Simulation summary

BrClF4V2 (P2/m, #10) by r²SCAN+U+rVV10 → unit-cell volume (Z = 2) 311.8 Å³
AuHfZn (P-6m2, #187) by LDA → unit-cell volume 49.37 Å³, number of atoms in the cell 3
Se4SnZn2 (P-42m, #111) by PET-MAD-S 1.6 (machine-learned potential) → unit-cell volume (Z = 1) 179.4 Å³
gallium monoarsenide (P6_3/mmc, #194) by PBEsol → unit-cell volume (4 atoms) 75.95 Å³
F6LiNiTl2 (Fm-3m, #225) by PBE+U → unit-cell volume (40 atoms) 532.4 Å³, volume per atom 13.31 Å³
BaO6Pb2Zr (P4mm, #99) by PBEsol → unit-cell volume (10 atoms) 150.8 Å³
C2HfTi2 (P-3m1, #164) by r2SCAN → unit-cell volume 65.55 Å³, number of formula units Z 1
Ag4CaP2 (R-3m, #166) by r2SCAN → unit-cell volume (hexagonal axes, 21 atoms) 395.0 Å³
GaSbZn6 (P-6m2, #187) by PET-OMAD-S (machine-learned potential) → unit-cell volume (8 atoms) 136.4 Å³
Ca2HgI4 (R-3m) by rVV10 → unit-cell volume (hexagonal axes, 21 atoms) 846.5 Å³
α-ditantalum carbide by PBE → unit-cell volume 41.93 Å³, number of atoms in the cell 3
Ca2ZrTiO6 (P4/mmm) by LDA+U → unit-cell volume 123.9 Å³, number of formula units Z 1
NaCa4Ta3S12 (P21/c) by r2SCAN → unit-cell volume 2202 Å³, number of formula units Z 4
AuC2Cs (P4_2/mmc, #131) by HSE06 → unit-cell volume (Z = 2) 247.3 Å³, volume per atom 30.91 Å³
IrS4Ta (Pmn2_1, #31) by PBE+D3(BJ) → unit-cell volume 446.5 Å³, number of atoms in the cell 24
Ba4CaF10 (I4/m) by HSE06 → unit-cell volume 557.2 Å³, number of atoms in the cell 30, volume per atom 18.57 Å³
Br2Cl4CsInMg (C2, #5) by PBEsol → unit-cell volume (18 atoms) 597.5 Å³
Hg6SSe4Te (P3m1, #156) by r2SCAN → unit-cell volume (12 atoms) 359.2 Å³
CrPrSe3 (Pnma, #62) by r²SCAN+rVV10 → unit-cell volume 441.2 Å³, number of atoms in the cell 20, volume per atom 22.06 Å³
Na5AgS3 (C2/c) by r2SCAN → unit-cell volume 797.4 Å³, number of atoms in the cell 36
dreyerite (bismuth vanadium tetraoxide) by PBE → unit-cell volume (Z = 4) 354.7 Å³, volume per atom 14.78 Å³
N64Ta63Y (Fm-3m, #225) by PBEsol → unit-cell volume 5407 Å³, number of formula units Z 4
AsGeMo (C2/m, #12) by r2SCAN → unit-cell volume 202.3 Å³, number of atoms in the cell 12
GaIn2N3 (P-3m1, #164) by r2SCAN → unit-cell volume (Z = 1) 69.48 Å³
NbO2 (I41/a) by MACE-MPA-0 (machine-learned potential) → unit-cell volume 585.8 Å³, number of formula units Z 16
RuCo3NiSi10 (Imm2) by GFN1-xTB (tight binding) → unit-cell volume 432.4 Å³, number of formula units Z 2
AuIn2Ni2Pd (Cmmm, #65) by PET-OMat-S (machine-learned potential) → unit-cell volume (12 atoms) 219.8 Å³
AuCa2Mg (Cmmm, #65) by r2SCAN → unit-cell volume (Z = 2) 217.1 Å³
MgCdZn2S4 (I-4) by mBEEF → unit-cell volume 352.5 Å³, number of formula units Z 2
BiGe2Sb3Se8 (C222, #21) by PBEsol → unit-cell volume (28 atoms) 721.1 Å³
Cl2P2Ti2Zn (Cm, #8) by PET-OMat-S (machine-learned potential) → unit-cell volume 284.5 Å³, number of atoms in the cell 14
HgSe2Zn (R3m, #160) by Stillinger-Weber (force field) → unit-cell volume (hexagonal axes) 303.3 Å³, number of formula units Z 3